First-principles data

According to r²SCAN, OsTa4 (I4/m) has a B0 of 242 GPa.